Simulation summary

ScZr (Pmmn); r2SCAN; interband ε2 (0.5 eV): 48; interband ε2 (0.75 eV): 43; interband ε2 (1 eV): 34; interband ε2 (1.25 eV): 29; interband ε2 (1.5 eV): 23; interband ε2 (2 eV): 23